Calculated properties

## TiSnO4 [I-4m2], holes in the valence band
r2SCAN with spin–orbit coupling results
(PF/τ)_max (300 K): 15 ×10¹⁰ W/(m K² s)
(PF/τ)_max (600 K): 26 ×10¹⁰ W/(m K² s)
(PF/τ)_max (900 K): 35 ×10¹⁰ W/(m K² s)